First-principles data

Calculations on PaIBr (C2/m, #12) with r²SCAN+rVV10 yield an avg. Bader charge (Pa) of 1.24 e, an avg. Bader charge (I) of -0.58 e and an avg. Bader charge (Br) of -0.66 e.